We ran r2SCAN meta-GGA on hexagonal MnNiAs (P6<sub>3</sub>mc) and found that its cell volume V (6 atoms) is 84.90 Å³.